DFT results

r2SCAN meta-GGA run on orthorhombic CaLaSi2 in Cmcm finished: unit cell volume (Z = 4) = 397.9 Å³
PET-OMat-S (machine-learned potential) run on cubic Co2HfSc in Pm-3m finished: unit cell volume = 249.3 Å³, number of atoms in the cell = 16, volume per atom = 15.58 Å³